Simulation summary

Sr$_2$ZrTiO$_6$ (Fm$\bar{3}$m, cubic)
functional: vdW-DF
unit cell volume: 547.7 Å³
number of formula units Z: 4